Compound & Theory & Cell volume (Z = 4) [Å³] \\
\hline
reidite-type HfO4Si & DFT (LDA) & 226.1 \\